We ran DFT (PBEsol) on Mn4Fe2PtNi3 (P4mm) and found that its lattice constant a is 2.855 Å, its lattice constant c is 13.99 Å, its density is 10.23 g/cm³ and its mean distance to the nearest neighbour is 2.426 Å.
When La0.5Bi0.5ScO3/Ba0.5Pb0.5Zr0.5Sn0.5O3, (001) orientation, at the in-plane lattice constant of Ba0.5Pb0.5Zr0.5Sn0.5O3 is calculated with a dielectric-dependent hybrid with spin–orbit coupling, the hole barrier from the first layer into the second is 0.728 eV, the computed first layer's gap is 3.858 eV and the computed second layer's gap is 4.588 eV.
We ran r2SCAN+rVV10 on Rh2P(100) [Fm-3m] deposited on WS2(0001) [P63/mmc] (remark: this method failed a lab check: work of separation) and found that its work of separation is 1.92 J/m².
When V_O migration in In2O3 (bixbyite, charge state +2) is calculated with hybrid DFT (HSE06) (remark: not checked against measurements), the migration barrier (one hop, over the third shortest distance, 2.96 Å) is 0.56 eV.